Ti₃Ba₄O₁₀ (I4/mmm) by r²SCAN -> slope of E_g versus pressure 16.6 meV/GPa, calculated change in band gap per unit volumetric strain -2.30 eV, calculated rate of change of the minimum vertical gap with the natural logarithm of volume -1.49 eV, bulk modulus −V(∂P/∂V) 139 GPa
BaZn₃C₄O₁₂ (R32) by r²SCAN -> energy separation between the two highest valence bands 0.39 eV
MgV4O5 (I4/m) by HSE06 -> average volume per atom 9.8 Å³ per atom
YTa₇O₁₉ (yttrium heptatantalate) (P6̄c2), biaxially strained by +1.5% in the (0001) plane, cell otherwise fixed by r²SCAN -> strain energy 8.540 meV per atom, average in-plane stress (tensile positive) 7.091 GPa
K2NaAgSe2 (Ibam) by r²SCAN+rVV10 -> average net Bader charge per K atom 0.78 e, average net Bader charge per Na atom 0.81 e, average net Bader charge per Ag atom 0.18 e, average net Bader charge per Se atom -1.27 e
AuPd₄La₂Sb₃ (P4̄m2), neutral Au self-interstitial (Auᵢ), 30-atom simulation cell, with respect to the elemental phases by PBEsol -> E_f 1.10 eV
Ru₂Ni₇La₃ (R3̄m) by r²SCAN -> average volume per atom 15.6 Å³ per atom
L12 Fe₃Ge, -1% [111] uniaxial strain by r²SCAN+SOC -> net magnetic moment μ 1.95 μB per atom; vs experimental value: unstrained Fe3Ge (cubic L1_2 (ε1), Pm-3m): saturation moment per atom = 1.65 μB (0 K)
cubic scandium oxide (Ia3̄), N–vacancy defect pair (NO–VO) by PBE0 (remark: at or just beyond a band edge in HSE06) -> trap level E_t − E_v (−1/−2) 6.10 eV, trap depth E_c − E_t (−1/−2) 0.36 eV
Nd₂TeS₂ (P3̄m1), at T = 300 K by r²SCAN+rVV10 -> grain-interior phonon thermal conductivity parallel to a at 100 nm grain size 2.7 W/m·K, b-axis κ_ph within one 100 nm crystallite 2.7 W/m·K, lattice thermal conductivity along the c axis within a single 100 nm grain 3.1 W/m·K
rock-salt strontium telluride, Te self-interstitial (Teᵢ) by r²SCAN+rVV10 with HSE06 band edges -> unpaired electron count at charge +1 1, unpaired electron count at charge 0 0.00
VHfO₄ (310) (I4₁md), terminated by 2 O, with O, O, HfV and 2 O beneath, from the bulk band edges by r²SCAN+U -> E_vac − E_VBM 6.02 eV
Cu₄RhZr₅ (P4/mmm) by r²SCAN -> incompressibility 133 GPa
Li₂SnO₃ (lithium stannate) (Cmmm) by HSE06 -> a-axis lattice constant 4.147 angstrom, cell length b 9.514 angstrom, lattice constant c 3.132 angstrom, mass density 4.854 g/cm3, mean NN distance 1.980 angstrom, shortest O–X distance (X in the first shell) 1.936 angstrom; vs experimental value: Li2SnO3 (β, C2/c): density = 4.98 g/cm³ (single crystal, X-ray density, X-ray diffraction)
interface between a-Hf₀.₅Sc₀.₅O₁.₅N₀.₁₇ and GaN by r²SCAN with hybrid band edges (remark: a learned potential made the glass; this method failed a lab check: barrier for electrons) -> CBO (Hf₀.₅Sc₀.₅O₁.₅N₀.₁₇ relative to GaN) 1.538 eV
Zn₂V₃N (221) (P4₁32) by r²SCAN -> surface energy γ 2.57 J/m2
MoB₂O₆ (P2/c) by r²SCAN -> elongation of the equilibrium crystal shape 1.11, ECS flatness 1.9, surface area fraction of the dominant form on the equilibrium crystal shape 42 %, average surface energy of the equilibrium crystal shape 0.20 J/m2, formation energy of a 5 nm nanoparticle -2.271 eV atom⁻¹, sphericity of the Wulff shape 0.79
YBi2O4F (P4/mmm), electrons by HSE06+SOC -> maximum PF/τ at 300 K 2.3 ×10¹⁰ W/(m K² s), maximum PF/τ at 600 K 6.4 ×10¹⁰ W/(m K² s), maximum PF/τ at 900 K 12 ×10¹⁰ W/(m K² s)
MgFrBr₃ (P6₃/mmc) by HSE06 -> calculated band gap 5.30 eV
CoCuSrF₆ (C2) by r²SCAN+U and HSE06 -> stiffness coefficient c11 103 GPa, stiffness coefficient c12 52.9 GPa, stiffness coefficient c13 57.6 GPa, stiffness coefficient c22 113 GPa, stiffness coefficient c23 55.4 GPa, stiffness coefficient c33 81.5 GPa
Y3MgCu3 (Cmcm) by r²SCAN -> avg. Bader vol. (Y) 18.4 Å³, avg. Bader vol. (Mg) 10.8 Å³, avg. Bader vol. (Cu) 28.2 Å³
HfTiZr2Pt2Si6 (Cm) by SevenNet-l3i5 (machine-learned potential) (remark: without LO-TO splitting) -> top zone-centre optical mode 408 cm^-1
RbAlThS4 (P21/m) by r²SCAN+rVV10 -> calculated SOC-corrected minimum direct gap 2.85 eV
CaFeTi2O6 (P42/nmc), (100) surface, ending in Ca2Fe2O4 over 3 O, from the bulk band edges by HSE06 -> surface electron affinity χ 1.99 eV